{"compound": "Ge4SiS6", "space_group": "Cc", "system": "holes", "method": "HSE06 + spin-orbit coupling", "Seebeck coefficient (1e+18 cm⁻³ doping, 600 K) [uV/K]": 666, "Seebeck coefficient (1e+19 cm⁻³ doping, 600 K) [uV/K]": 468, "Seebeck coefficient (1e+20 cm⁻³ doping, 600 K) [uV/K]": 273, "Seebeck coefficient (1e+21 cm⁻³ doping, 600 K) [uV/K]": 93}
{"compound": "Mg-Pd compound Mg3Pd13", "space_group": "Amm2", "method": "DFT-r2SCAN", "maximum ρλ over the transport axes [×10⁻¹⁶ Ω m²]": 12.2}
{"compound": "HfTe5", "space_group": "Cm", "method": "r2SCAN + spin-orbit coupling", "magnitude of the valence-band spin splitting [meV]": 190, "valence-band linear Rashba/Dresselhaus spin-splitting coefficient [eV Å]": 3.2, "conduction-band spin splitting [meV]": 96, "conduction band spin splitting parameter αc [eV Å]": 2.1}
{"compound": "SnNbSe2 (tin niobium selenide)", "space_group": "P63/mmc", "method": "DFT-r2SCAN", "optical absorption per unit volume of a small spherical particle in water between 400 and 700 nm [μm²/μm³]": 15, "optical absorption per unit volume of a small spherical particle in water between 700 and 1350 nm [μm²/μm³]": 6.8}
{"compound": "tungsten carbide (10-10) (P-6m2) with a FeAl3Si2 (001) (Pbcn) overlayer", "method": "r2SCAN+rVV10", "interface separation energy [J m⁻²]": 3.45, "shortest nearest-neighbor distance across the interface [angstrom]": 1.95, "junction contact potential [eV]": -0.991}
{"compound": "La-Fe-Ga compound La8FeGa2", "space_group": "C2/m", "method": "DFT-r2SCAN", "cell volume per atom [Å3/atom]": 30.2}
{"compound": "2H-MoS2", "space_group": "P63/mmc", "system": "holes", "method": "HSE06 + spin-orbit coupling", "Seebeck coefficient (1e+18 cm⁻³ doping, 600 K) [uV/K]": 536, "Seebeck coefficient (1e+19 cm⁻³ doping, 600 K) [uV/K]": 340, "Seebeck coefficient (1e+20 cm⁻³ doping, 600 K) [uV/K]": 160, "Seebeck coefficient (1e+21 cm⁻³ doping, 600 K) [uV/K]": 48}
{"compound": "Sr-Mg-Ag-Au compound SrMg2AgAu4", "space_group": "R-3m", "method": "DFT-r2SCAN", "formation energy from the elements [eV/atom]": -0.50}
{"compound": "KDySiS4", "space_group": "P21", "method": "DFT-r2SCAN", "density-of-states mass of conduction electrons [m₀]": 2.3, "effective density of states in the conduction band at 300 K [per cm³]": 8.8e+19, "energy distance from the lowest conduction band to the next [eV]": 0.39, "hole eff. mass [m₀]": 2.0, "valence band DOS mass [m₀]": 3.7, "effective density of states for holes at T = 300 K [per cm³]": 1.8e+20}
{"compound": "SrRu2As2 (strontium ruthenium arsenide)", "space_group": "I4/mmm", "method": "DFT-r2SCAN", "formation energy from the elements [eV/atom]": -0.77}
{"compound": "glassy Te71.3Ge13Se10.7Sb5", "method": "a learned potential", "density [g/cm³]": 5.409, "atomic number density [atoms/nm³]": 28.330, "mean coordination number (MCN)": 2.557}
{"compound": "RbGeIO6", "space_group": "P312", "method": "DFT-r2SCAN", "maximum longitudinal piezoelectric stress coefficient [C/m2]": 0.01, "highest longitudinal piezoelectric charge constant d [pC/N]": 0.2, "highest piezoelectric d constant for shear deformation [pC/N]": 1.5, "hydrostatic piezoelectric strain coefficient (magnitude) [pC/N]": 0.0, "effective g33 along the optimum direction [mV m/N]": 2.4, "largest electromechanical coupling k_t² [%]": 0.0}